crystal & space group & method & result \\
\hline
TcRb$_5$O$_4$F$_2$ & Amm2 & DFT-r2SCAN & m$_h$* along a 14 m_e; hole eff. mass (b direction) 43 m_e \\
VAs2O7 & P21 & r2SCAN+U & effective mass of holes at 4° to the c-axis 28 m_e; hole eff. mass (b direction) 30 m_e \\
RhLi$_2$KF$_6$ & C2/c & DFT-r2SCAN & effective mass of holes at 4° to the ab-plane normal 34 m_e \\
TiY$_2$Li$_3$S$_6$ & C2/m & DFT-r2SCAN & hole eff. mass (b direction) 2.2 m_e; hole eff. mass (8° from [101]) 15 m_e \\
Co$_2$MgSrF$_8$ & P2/m & r2SCAN+U & effective mass of holes at 6° to the ab-plane normal 21 m_e \\
KFeIrO6 & C2 & r2SCAN+U & m$_h$* along a 3.4 m_e; hole eff. mass (b direction) 9.0 m_e \\
Li$_2$MnVP$_2$O$_{10}$H$_2$ & P-1 & r2SCAN+U & hole eff. mass (10° from [111]) 13 m_e; hole eff. mass (7° from [11−1]) 23 m_e \\
Ba$_3$B$_2$S$_6$ & C2/m & r2SCAN+rVV10 & m$_h$* along a 0.42 m_e; hole eff. mass (b direction) 0.56 m_e \\
Ca$_4$N$_2$ClF & R-3m & DFT-r2SCAN & m$_h$ (∥ ab) 4.2 m_e; effective hole mass along the crystallographic c axis 38 m_e \\
CrBa$_2$O$_4$ & P2$_1$/m & r2SCAN+U & m$_h$ at 3° to [100] 5.4 m_e; hole eff. mass (b direction) 14 m_e; effective mass of holes at 3° to the ab-plane normal 32 m_e \\
CdNdKCl$_6$ & P-31c & r2SCAN+rVV10 & m$_h$ (∥ ab) 11 m_e; effective hole mass along the crystallographic c axis 14 m_e \\
CsTbZnSe3 & Cmcm & r2SCAN+rVV10 & m$_h$* along a 0.26 m_e; effective hole mass along the crystallographic c axis 2.3 m_e; hole eff. mass (b direction) 4.2 m_e \\
C$_{12}$H$_8$BrCuN$_2$ & P-1 & r2SCAN+rVV10 & m$_h$* along a 3.2 m_e; effective mass of holes at 4° to the ac-plane normal 13 m_e \\
WZnN$_2$ & P6$_3$/mmc & DFT-r2SCAN & m$_h$ (∥ ab) 0.63 m_e; effective hole mass along the crystallographic c axis 0.72 m_e \\
Ce2LiRb3Se6 & C2/m, monoclinic & r2SCAN+rVV10 & m$_h$ at 4° to [100] 2.1 m_e; hole eff. mass (b direction) 2.2 m_e; effective mass of holes at 4° to the ab-plane normal 12 m_e \\
SO2 & Aea2 & r2SCAN+rVV10 & effective hole mass along the crystallographic c axis 1.3 m_e; hole eff. mass (b direction) 1.9 m_e; m$_h$* along a 4.5 m_e \\
C$_4$H$_{12}$BKO$_{12}$Sr & P1 & r2SCAN+rVV10 & hole eff. mass (23° from [101]) 6.6 m_e; hole eff. mass (21° from [1−1−1]) 12 m_e; hole effective mass at 19° from the b axis 37 m_e \\
LaLiOTe & P4/nmm & DFT-r2SCAN & m$_h$ (∥ ab) 0.45 m_e; effective hole mass along the crystallographic c axis 1.7 m_e \\
GeF4 & I4/mmm & r2SCAN+rVV10 & m$_h$ (∥ ab) 2.4 m_e; effective hole mass along the crystallographic c axis 4.8 m_e \\
MnZnCsCl$_5$ & C2/c & r2SCAN+U+rVV10 & effective mass of holes at 2° to the c-axis 2.3 m_e; hole eff. mass (b direction) 28 m_e; hole mass 2° off the bc-plane normal 37 m_e \\
V$_2$TiAg$_2$S$_6$ & C2/m & DFT-r2SCAN & m$_h$* along a 1.4 m_e; hole eff. mass (b direction) 2.2 m_e \\
ferrous chloride (FeCl$_2$) & C2/m & r2SCAN+U+rVV10 & m$_h$* along a 2.9 m_e; hole eff. mass (b direction) 18 m_e \\
C$_{11}$H$_{12}$Cl$_3$NO$_3$ & P-1 & r2SCAN+rVV10 & hole eff. mass (14° from [101]) 6.9 m_e; hole mass 18° off the bc-plane normal 11 m_e \\
PuAlPbO$_6$ & P-31c & DFT-r2SCAN & m$_h$ (∥ ab) 2.1 m_e; effective hole mass along the crystallographic c axis 1.1 m_e \\
CrHg$_{2}$O$_{6}$Pa & No. 148 & r2SCAN+U & m$_h$ (∥ ab) 2.8 m_e; effective hole mass along the crystallographic c axis 2.6 m_e \\
GaYBa$_2$S$_5$ & P-1 & r2SCAN+rVV10 & effective mass of holes at 7° to the ab-plane normal 0.44 m_e; effective mass of holes at 20° to the ac-plane normal 2.5 m_e; m$_h$ at 9° to [100] 2.9 m_e \\
FeLuNaO$_3$ & Cmcm & r2SCAN+U & m$_h$* along a 32 m_e \\
NH4V(NH3)O(PO4) & P21 & r2SCAN+U+rVV10 & hole eff. mass (b direction) 13 m_e; hole mass 14° off the bc-plane normal 46 m_e \\
vanadium pentoxide (V$_2$O$_5$) & C2/m & DFT-r2SCAN & effective mass of holes at 15° to the ab-plane normal 1.1 m_e; m$_h$ at 15° to [100] 9.8 m_e; hole eff. mass (b direction) 29 m_e \\
Cd$_2$MgS$_3$ & Cmc2$_1$ & DFT-r2SCAN & hole eff. mass (b direction) 1.5 m_e; m$_h$* along a 1.6 m_e; effective hole mass along the crystallographic c axis 1.7 m_e \\
potassium trimolybdate (K$_2$Mo$_3$O$_{10}$) & C2/c & DFT-r2SCAN & effective hole mass along the crystallographic c axis 4.1 m_e; hole eff. mass (b direction) 7.8 m_e \\
TaK$_3$Se$_4$ & Pnma & r2SCAN+rVV10 & hole eff. mass (b direction) 1.4 m_e; m$_h$* along a 1.7 m_e; effective hole mass along the crystallographic c axis 3.5 m_e \\